{"compound": "Fe₅Co₃", "space_group": "Im3̄m, #229", "system": "j: 0.5, double counting: fixed, bands: r2scan, kelvin: 600", "method": "r²SCAN+DMFT at 600 K with J = 0.5 eV and a fixed double counting", "relative change in resistivity for a tenfold reduction in the assumed scattering rate [%]": 37, "DMFT-calculated S²/ρ in the PM phase at 600 K [μW/(cm K²)]": 0.0, "κ_el (DMFT, PM phase, T = 600 K) [W/m-K]": 41.8}